Simulation summary

[r2SCAN] Ca2FeRhSn4 (#38): number of 5p electrons per tin atom in filled states = 3.1, mean energy of the filled tin 5p states measured from the Fermi level = -2.96 eV
[r2SCAN] Sr3Sn4 (Immm): number of 5s electrons per tin atom in filled states = 1.6, mean energy of the filled tin 5s states measured from the Fermi level = -7.54 eV, number of 5p electrons per tin atom in filled states = 3.3, mean energy of the filled tin 5p states measured from the Fermi level = -2.39 eV
[r²SCAN+rVV10] C9H21CuIN3 (#2): number of 2p electrons per nitrogen atom in filled states = 3.6, nitrogen 2p band centre (filled states only, valence band top at zero) = -5.70 eV, number of 1s electrons per hydrogen atom in filled states = 0.7, hydrogen 1s band centre (filled states only, valence band top at zero) = -6.31 eV, number of 3d electrons per copper atom in filled states = 9.8, copper 3d band centre (filled states only, valence band top at zero) = -1.41 eV
[r2SCAN] MgIr3In2 (P4/mmm): number of 5d electrons per iridium atom in filled states = 8.3, mean energy of the filled iridium 5d states measured from the Fermi level = -2.49 eV, number of 5s electrons per indium atom in filled states = 1.0, mean energy of the filled indium 5s states measured from the Fermi level = -7.05 eV, number of 5p electrons per indium atom in filled states = 2.2, mean energy of the filled indium 5p states measured from the Fermi level = -4.45 eV
[r2SCAN] MnCo3 (#139): number of 3d electrons per manganese atom in filled states = 5.8, mean energy of the filled manganese 3d states measured from the Fermi level = -2.41 eV, number of 3d electrons per cobalt atom in filled states = 7.7, mean energy of the filled cobalt 3d states measured from the Fermi level = -2.98 eV
[r²SCAN+rVV10] RbHgInI2 (#12): number of 4p electrons per rubidium atom in filled states = 6.0, rubidium 4p band centre (filled states only, valence band top at zero) = -11.30 eV, number of 5d electrons per mercury atom in filled states = 10, mercury 5d band centre (filled states only, valence band top at zero) = -6.35 eV, number of 5s electrons per indium atom in filled states = 1.9, indium 5s band centre (filled states only, valence band top at zero) = -3.61 eV
[r2SCAN] HfZrBiAs (#187): number of 5d electrons per hafnium atom in filled states = 3.1, mean energy of the filled hafnium 5d states measured from the Fermi level = -2.86 eV, number of 4d electrons per zirconium atom in filled states = 3.2, mean energy of the filled zirconium 4d states measured from the Fermi level = -2.53 eV, number of 6s electrons per bismuth atom in filled states = 1.6, mean energy of the filled bismuth 6s states measured from the Fermi level = -11.33 eV
[r2SCAN] ScTi2AlC (P4/mmm): number of 2p electrons per carbon atom in filled states = 3.4, mean energy of the filled carbon 2p states measured from the Fermi level = -3.40 eV